When ThCr2Si2-type PrNi₂As₂ (I4/mmm, #139) is calculated with r2SCAN meta-GGA, the shear modulus is 55 GPa and the Young's modulus is 141 GPa.
When Cs2Ag4CdFe6F26 (R-3m) is calculated with r2SCAN meta-GGA, the shear modulus is 22 GPa and the Young's modulus is 57 GPa.
We ran r²SCAN+U on Cu₂Mn(AsO₄)₂ (P-1, #2) and found that its shear modulus is 38 GPa and its Young's modulus is 101 GPa.
We ran r²SCAN+rVV10 on AgZnInSe3 (Cm) and found that its shear modulus is 17.0 GPa, its Young's modulus is 46.4 GPa, its Poisson ratio is 0.37, its density is 5.64 g/cm³, its hydrostatic bulk modulus is 58.0 GPa and its universal anisotropy index is 1.1.
When rock-salt TmP is calculated with r2SCAN meta-GGA, the shear modulus is 70.7 GPa, the Young's modulus is 170 GPa, the Poisson ratio is 0.20, the density is 7.66 g/cm³, the hydrostatic bulk modulus is 96.1 GPa and the universal anisotropy index is 0.38. In experiments on it, the density is 7.669 g/cm³ (X-ray).
We ran r2SCAN meta-GGA on TiPt₇ (Fm-3m, #225) and found that its shear modulus is 78 GPa and its Young's modulus is 212 GPa.
When In2AlAsSe3 (Cm) is calculated with r²SCAN+rVV10, the shear modulus is 20.6 GPa, the Young's modulus is 52.2 GPa, the Poisson ratio is 0.27, the density is 4.96 g/cm³, the hydrostatic bulk modulus is 37.4 GPa and the universal anisotropy index is 1.4.
We ran r2SCAN meta-GGA on Ca2CoAgN (P4/mmm) and found that its shear modulus is 42.4 GPa, its Young's modulus is 107 GPa, its Poisson ratio is 0.26, its density is 4.76 g/cm³, its hydrostatic bulk modulus is 71.0 GPa and its universal anisotropy index is 1.3.